Computed values

FeIr (space group No. 141) | r²SCAN | maximum magnetic moment on an individual atom 3.05 μB | saturation magnetization 0.00 T | absolute spin polarisation at the Fermi level 0.0 % | energy of the lowest non-ferromagnetic order relative to the ferromagnetic state -62 meV per magnetic atom